DFT results

At the r2SCAN+D3(BJ) level, TiTaW in P3m1 shows a volume of the conventional unit cell (Z = 1) of 49.60 Å³.

At the PBEsol+D3(BJ) level, fluorite-type MgF2 in Fm-3m shows a volume of the unit cell of 119.9 Å³ and a number of atoms in the cell of 12.

According to PET-OMat-S (machine-learned potential), Na2MgSn in P63/mmc has a volume of the unit cell (8 atoms) of 224.6 Å³.

According to PBEsol, hexagonal close-packed Al has a unit cell volume (2 atoms) of 32.63 Å³.

At the HSE06 level, monoclinic Sr-Ir-Cd-In compound Sr₂IrCdIn in Cm shows a cell volume V (Z = 4) of 583.0 Å³.

At the PBE level, GaSb (gallium antimonide) shows a cell volume (8 atoms) of 240.0 Å³ and a volume per atom of 30.01 Å³.

According to MACE-MPA-0 (machine-learned potential), cubic Sc₆Sn₂N (scandium tin nitride) in Fm3̄m has a unit cell volume of 737.8 Å³, a number of atoms in the cell of 36 and a volume per atom of 20.50 Å³.

At the PBE+U level, monoclinic Cr₂OF₅ in C2 shows a unit cell volume (32 atoms) of 393.0 Å³ and a volume per atom of 12.28 Å³.

At the PBEsol+U level, rhombohedral NiO (nickel oxide) in R3̄m shows a cell volume (hexagonal axes) of 51.85 Å³ and a number of atoms in the cell of 6.

At the rVV10 level, monoclinic C₁₈H₁₀Cl₂N₂O₄ in P2₁/c shows a volume of the conventional unit cell (72 atoms) of 727.6 Å³.

At the LDA level, cubic CsHgCl3 in Pm-3m shows a cell volume of 142.3 Å³ and a number of formula units Z of 1.

At the r2SCAN level, trigonal LaBiAl₂O₆ (lanthanum bismuth aluminum oxide) in P3̄m1 shows a volume of the unit cell (Z = 1) of 131.8 Å³.

According to HSE06, tetragonal CdZn₄O₅ (cadmium zinc oxide) in P4̄m2 has a volume of the unit cell of 508.4 Å³ and a number of formula units Z of 4.

According to PBE+D3(BJ), orthorhombic ordered Cd₀.₂₅Hg₀.₇₅I₂ in Pmm2 has a unit cell volume of 482.6 Å³, a number of atoms in the cell of 12 and a volume per atom of 40.22 Å³.

According to PBEsol, KRb3Al4As4O2 in P1 has a cell volume of 327.6 Å³ and a number of atoms in the cell of 14.

At the r2SCAN level, rhombohedral Ca₄ZnO₅ (calcium zinc oxide) in R3̄m shows a cell volume V (hexagonal axes, 30 atoms) of 384.9 Å³ and a volume per atom of 12.83 Å³.

According to PBEsol, baddeleyite TiO₂ has a unit-cell volume of 114.7 Å³, a number of formula units Z of 4 and a volume per atom of 9.559 Å³.

According to PBE, AuCu3-type ScGa₃ has a unit cell volume (Z = 1) of 69.92 Å³ and a volume per atom of 17.48 Å³.

According to r2SCAN+D3(BJ)-ATM, CsCl-type MgLa has a unit cell volume of 61.60 Å³ and a number of atoms in the cell of 2.

At the optB86b-vdW level, tetragonal Sc-Zn-In compound ScZnIn₂ in P4/mmm shows a unit cell volume (Z = 1) of 80.87 Å³.

At the r2SCAN level, orthorhombic FrNaS (francium sodium sulfide) in Cmcm shows a unit-cell volume of 444.9 Å³ and a number of atoms in the cell of 12.

According to r2SCANh, triclinic La₇Cu₈RhO₁₆ (lanthanum copper rhodium oxide) in P1̄ has a conventional cell volume (Z = 2) of 1093 Å³ and a volume per atom of 17.08 Å³.

According to r2SCAN, tetragonal Ag₂HgGeS₄ in I4̄ has a unit cell volume (Z = 2) of 371.4 Å³ and a volume per atom of 23.21 Å³.

At the r2SCAN level, monoclinic CoOsO₂Cl₄ in C2/m shows a volume of the conventional unit cell (32 atoms) of 799.7 Å³.

At the r2SCAN level, tetragonal W-Co-Cu-Ni compound W₂Co₄CuNi in P4/nmm shows a cell volume (Z = 2) of 185.0 Å³ and a volume per atom of 11.56 Å³.

At the PBEsol level, MgAgZn2Se4 in Fmm2 shows a cell volume of 764.9 Å³ and a number of atoms in the cell of 32.

At the r2SCAN+U level, monoclinic ZnNiCo₃O₈ (zinc nickel cobalt oxide) in Cm shows a unit-cell volume of 260.0 Å³ and a number of formula units Z of 2.

At the r2SCAN+rVV10 level, RbBa2BiO in P4/mmm shows a volume of the unit cell (Z = 1) of 160.6 Å³.

At the r2SCAN+rVV10 level, cubic NaLuO₂ (sodium lutetium oxide) in Fd3̄m shows a conventional cell volume (64 atoms) of 821.1 Å³.

At the r2SCAN+rVV10 level, tetragonal Cd₂SbCl in I4̄2d shows a unit cell volume (16 atoms) of 511.5 Å³ and a volume per atom of 31.97 Å³.

According to r2SCAN, monoclinic Rh₂BiSb (rhodium bismuth antimonide) in P2₁/m has a volume of the unit cell of 157.2 Å³ and a number of atoms in the cell of 8.

At the SOGGA level, monoclinic NiMoAlB₂ (nickel molybdenum aluminum boride) in C2/m shows a volume of the conventional unit cell of 206.7 Å³, a number of atoms in the cell of 20 and a volume per atom of 10.33 Å³.